Compound & Space group & Method & Result \\
\hline
Zn$_6$WHf & No. 123 & LDA & volume of the conventional unit cell (8 atoms) 112.8 Å³; volume per atom 14.10 Å³ \\
rock-salt YSb & No. 225 & PBE & volume of the conventional unit cell (8 atoms) 237.9 Å³; volume per atom 29.74 Å³ \\
NbHfSr$_2$O$_6$ & No. 87 & PBE & volume of the conventional unit cell (20 atoms) 274.3 Å³ \\
MoAg & Cmmm & PBEsol & volume of the conventional unit cell 62.99 Å³; number of atoms in the cell 4; volume per atom 15.75 Å³ \\
Al$_3$Ag$_5$Sb$_4$ & No. 25 & LDA & volume of the conventional unit cell 243.8 Å³; number of formula units Z 1; volume per atom 20.32 Å³ \\
InAl3P4 & P-4m2 & LDA & volume of the conventional unit cell (8 atoms) 169.0 Å³; volume per atom 21.12 Å³ \\
Be2Cd3Se3Te2 & R3m & r2SCAN & volume of the conventional unit cell (hexagonal axes) 790.4 Å³; number of atoms in the cell 30 \\
GdAgS2 & P41212 & r2SCAN & volume of the conventional unit cell 745.9 Å³; number of formula units Z 8; volume per atom 23.31 Å³ \\
BaNdGaO4 & I4mm & r2SCAN & volume of the conventional unit cell (Z = 2) 193.9 Å³ \\
SiSO & No. 24 & GAM & volume of the conventional unit cell (12 atoms) 225.9 Å³ \\
Ba2BiNbO6 & P4/mmm & PBEsol & volume of the conventional unit cell 155.4 Å³; number of atoms in the cell 10 \\
TiZrPb$_2$O$_6$ & No. 99 & PBEsol & volume of the conventional unit cell (10 atoms) 133.9 Å³ \\